crystal, space group, case, method, remark, result
orthorhombic BaNiCrS₃, Cmcm, -, DFT (r2SCAN), -, mean atomic volume 19.9 A^3/atom
monoclinic Ta₂Se₅, C2/m, -, r2SCAN+rVV10, the magnetic order is undecided, "lowest energy among non-FM spin configurations, referenced to FM 0.0 meV per magnetic atom"
tetragonal NiPd₅Zn₄, P4/mmm, -, DFT (r2SCAN), -, Ni–Pd nearest-neighbor distance 2.58 angstrom; Pd–Zn nearest-neighbor distance 2.60 angstrom
NaBaCuF6, P312, -, DFT (r2SCAN), -, calculated minimum direct band gap 2.26 eV
Bi6GeSe10, R-3m, -, r2SCAN+rVV10, -, valence-band separation E_v1 − E_v2 0.03 eV
TaRhSn, F-43m, "(331) surface, ending in Ta over Rh, from the bulk band edges", hybrid DFT (HSE06), -, VBM depth below vacuum 4.59 eV
zinc rhodate spinel, -, -, DFT (r2SCAN), -, "largest eigenvalue of κ_lat (r2SCAN, phonon BTE, T = 300 K) 52.38 W m⁻¹ K⁻¹"
La2W3O12, C2/c, electrons, HSE06 + SOC, -, "S (600 K, doping 1e+18 cm⁻³) -660 μV K⁻¹; S (600 K, doping 1e+19 cm⁻³) -462 μV K⁻¹; S (600 K, doping 1e+20 cm⁻³) -267 μV K⁻¹; S (600 K, doping 1e+21 cm⁻³) -89 μV K⁻¹"
rhombohedral InGa₁₂Al₆, R-3m, -, DFT (r2SCAN), -, number of 4p electrons per gallium atom in filled states 2.0; Ga 4p-band center vs. E_F (occupied states) -3.91 eV; number of 3p electrons per aluminum atom in filled states 1.9; Al 3p-band center vs. E_F (occupied states) -4.57 eV
rhombohedral barium hexafluorohafnate (BaHfF₆), R-3m, -, DFT (r2SCAN), -, incompressibility 56 GPa
monoclinic Li₃Bi₂PuSe₆, C2/m, -, r2SCAN shifted to the HSE06 gap, -, refractive index n for 589 nm light polarised almost normal to the a–b plane 2.97; index of refraction at 589 nm along a principal axis tilted 10° from a 3.09; principal refractive index at 589 nm (10° from b) 3.10
monoclinic CaCoS₂O₈, C2/m, -, DFT (PBEsol), -, incompressibility 62 GPa